When the (010) face of wolframite-type manganese tungsten oxide is calculated with r2SCAN+U+rVV10, the surface χ (semilocal DFT) is 3.41 eV and the surface IE (semilocal DFT) is 5.91 eV.

We ran r2SCAN+rVV10 on the (221) face of ZnCu2SiTeSe3 [Cm] (remark: a learned potential puts a cut that couldn't be used 0.08 J/m² lower) and found that its surface χ (semilocal DFT) is 4.34 eV and its surface IE (semilocal DFT) is 5.03 eV.

We ran DFT-r2SCAN on the (10-1) face of TiSc2O5 [C2/c] (remark: about 0.9 eV more on a face of like energy) and found that its surface χ (semilocal DFT) is 3.33 eV and its surface IE (semilocal DFT) is 6.76 eV.

When the (121) face of perovskite VHoO3 is calculated with r2SCAN+rVV10 (remark: 4f levels left out), the surface χ (semilocal DFT) is 3.71 eV and the surface IE (semilocal DFT) is 3.95 eV.

We ran r2SCAN+rVV10 on the (110) face of MgSiAsP [I212121] and found that its surface χ (semilocal DFT) is 4.00 eV and its surface IE (semilocal DFT) is 5.48 eV.

We ran r2SCAN+rVV10 on the (011) surface of Tb2TeS2 [Immm] (remark: 4f levels left out) and found that its surface χ (semilocal DFT) is 3.74 eV and its surface IE (semilocal DFT) is 5.81 eV.